Simulation summary

Compound; Symmetry; Case; Functional; Remark; Result
Sc3Ga5; Pnma; -; r2SCAN+rVV10; -; total magnetic moment per atom 0.00 μB/atom
Hg3AsO4; P21/c; -; DFT-r2SCAN; -; electron effective mass 0.27 m0
Sr11LaFe6Mo6O36; P1; -; r2SCAN+U; -; "elastic stiffness C45 2.3 GPa; elastic stiffness C46 18.7 GPa; elastic stiffness C56 -4.0 GPa"
MgGeSb2; I-42d; antisite magnesium on the germanium sublattice; r2SCAN+rVV10 with HSE06 band edges; further charges may be stable; "unpaired electron count at charge -1 1; unpaired electron count at charge -2 0.00"
Lu2Si2O7; C2/m; -; DFT-r2SCAN; -; "average atomic basin volume of lutetium from Bader analysis 12.4 Å^3; average atomic basin volume of silicon from Bader analysis 2.7 Å^3; average atomic basin volume of oxygen from Bader analysis 15.4 Å^3"
Ag4Br3Cl2; C2/c; -; r2SCAN+rVV10; -; calculated band gap 0.00 eV
BaSrPtAl; R3m; -; r2SCAN+rVV10; -; total magnetic moment per atom 0.17 μB/atom
Ti2W; I4/mmm; -; DFT-r2SCAN; -; "ħω_p (intraband, unscreened) 4.93 eV; minimum principal-axis bare plasma energy ħω_p,min 3.58 eV; ħω of the lowest plasmon 20.76 eV; plasmonic figure of merit −ε′/ε″ at 633 nm 0.08; fraction of incident sunlight absorbed by an opaque specimen 42 %; T_vis of a 10 nm film 23 %"
Ca2Ni2Al3; C2/m; -; DFT-r2SCAN; -; "main component Vzz of the EFG tensor at Ca -3.88 ×10²¹ V/m²; EFG asymmetry (Ca) 0.52; magnitude of e²qQ/h at the Ca site 3.83 MHz; highest zero-field quadrupole resonance frequency of the Ca nuclei 0.797 MHz; main component Vzz of the EFG tensor at Ni -3.28 ×10²¹ V/m²; EFG asymmetry (Ni) 0.96"
Zn3Y; Pm-3m; -; DFT-HSE06; -; "density of states within about 0.2 eV of the Fermi energy 0.661 states/eV per atom; Fermi velocity averaged over the Fermi surface 5.874 10⁵ m/s"
MgAu11; Cmmm; -; DFT-r2SCAN; -; average interband contribution to Im(ε) in the 800–2500 nm range 23
La2Ni3Ir; R-3m; -; DFT-r2SCAN; -; "free-carrier plasma frequency 3.45 eV; root-mean-square Fermi velocity 3.27 ×10⁵ m/s; ρλ 14.3 ×10⁻¹⁶ Ω m²; minimum plasma frequency 3.42 eV; largest intraband plasma frequency 3.46 eV; ρλ product along the best axis 14.1 ×10⁻¹⁶ Ω m²"
m-HfO2; -; nitrogen substituting for oxygen complexed with hydrogen in an interstitial position; DFT-r2SCAN; -; "metastable transition level (4+/3+) above Ev 0.17 eV; metastable triple donor level (3+/2+) above Ev 0.10 eV; metastable double donor level (2+/+) above Ev 0.99 eV; metastable donor level (+/0) above Ev 0.54 eV; metastable double acceptor level (-/2-) above Ev 2.64 eV"
Cd5TeSe4; P3m1; -; r2SCAN+rVV10; -; "elastic stiffness C11 70.4 GPa; elastic stiffness C12 44.2 GPa; elastic stiffness C13 37.5 GPa; elastic stiffness C33 80.2 GPa; elastic stiffness C44 11.6 GPa; elastic stiffness C14 -0.6 GPa"
Li2ScYSe4; P2/m; -; PET-MAD-S 1.6 (machine-learned potential); without LO-TO splitting; highest phonon wavenumber at q = 0 (without LO–TO splitting) 297 cm^-1
Y2C contact to diamond(110); -; -; DFT-r2SCAN; -; specific interface energy γi 3.77 J/m2